DFT results

## Pb₂Sr₂Sb₂O (space group No. 107)
SevenNet-0 (machine-learned potential) results
cell volume V: 415.7 Å³
number of formula units Z: 2
volume per atom: 29.69 Å³

## MoAgTl₂F₆ (space group No. 225)
r2SCAN+U results
cell volume (40 atoms): 695.6 Å³
volume per atom: 17.39 Å³

## Pd₃S₄Cl₂ (space group No. 12)
rev-vdW-DF2 results
unit cell volume (18 atoms): 364.3 Å³

## CuSr₂TeO₆ (space group No. 87)
r²SCAN results
conventional cell volume: 251.4 Å³
number of formula units Z: 2
volume per atom: 12.57 Å³

## In₄Au₅Ni (space group No. 12)
HSE results
unit-cell volume: 409.1 Å³
number of formula units Z: 2
volume per atom: 20.45 Å³

## HfMo3S6Te2 (space group P3m1)
rev-vdW-DF2 results
cell volume: 246.3 Å³
number of formula units Z: 1
volume per atom: 20.53 Å³

## CuInO (space group Pc)
r²SCAN results
unit cell volume (Z = 22): 902.2 Å³

## Hf₄O (space group No. 43)
r²SCAN results
volume of the unit cell: 730.4 Å³
number of formula units Z: 8

## TcCrAcNaO₆ (space group No. 8)
HSE results
unit cell volume: 468.0 Å³
number of atoms in the cell: 40

## Ga₂In₃AgS₄Se₄ (space group No. 81)
GGA-PBEsol results
unit-cell volume (14 atoms): 347.1 Å³

## VK₄Br₆ (space group No. 167)
r2SCAN+U+rVV10 results
cell volume (hexagonal axes): 2070 Å³
number of formula units Z: 6

## Cs2InBiF6 (space group Fm-3m)
PET-OMAD-S (machine-learned potential) results
volume of the conventional unit cell (40 atoms): 901.6 Å³
volume per atom: 22.54 Å³

## Cu₃PtY₄ (space group No. 25)
r²SCAN results
volume of the conventional unit cell (Z = 1): 173.9 Å³
volume per atom: 21.74 Å³

## MnGe (space group No. 123)
r²SCAN results
conventional cell volume: 30.48 Å³
number of formula units Z: 1
volume per atom: 15.24 Å³

## A15 AuZr₃
GGA-PBEsol results
unit cell volume (Z = 2): 161.8 Å³
volume per atom: 20.23 Å³

## Nb₂Hf₂ZrN₅ (space group No. 44)
MACE-MPA-0 (machine-learned potential) results
volume of the conventional unit cell (20 atoms): 231.7 Å³
volume per atom: 11.58 Å³